{"formula": "ScAl6GaN8", "sg": "P3m1", "case": "+3.6% uniaxial strain along [0001]", "xc": "MN15-L", "median energy of optical transitions [eV]": 8.642}
{"formula": "Y2SiCrO8", "sg": "I-4", "case": "at 2 GPa", "xc": "PBEsol", "median energy of optical transitions [eV]": 4.921}
{"formula": "cubic double perovskite Sr2AlTaO6", "case": "+1% uniaxial strain along [110]", "xc": "r²SCAN", "median energy of optical transitions [eV]": 9.695, "total energy per atom referenced to zero strain [meV/atom]": 1.007, "uniaxial stress σ (positive in tension) [GPa]": 2.969}
{"formula": "Tl2ZnF4", "sg": "I4/mmm", "case": "-2% biaxial strain in the (001) plane", "xc": "r²SCAN", "median energy of optical transitions [eV]": 7.741, "total energy per atom referenced to zero strain [meV/atom]": 4.514, "average in-plane stress (σxx + σyy)/2 (tensile > 0) [GPa]": -2.011}
{"formula": "SbF3", "sg": "P63/mmc", "xc": "r²SCAN", "median energy of optical transitions [eV]": 7.033}
{"formula": "SrNiH6", "sg": "R-3m", "xc": "rMS-RPBEl", "median energy of optical transitions [eV]": 5.404}
{"formula": "Rb2SnClBr5", "sg": "I4mm", "xc": "PBEsol", "median energy of optical transitions [eV]": 7.473}